Cs3Nb2AsSe11 (#9) was studied in r2SCAN, where its volume of the unit cell equals 2245 Å³ and its number of atoms in the cell equals 68. Ni2GeSi (P21) was studied in LDA, where its volume of the unit cell equals 93.18 Å³ and its number of atoms in the cell equals 8.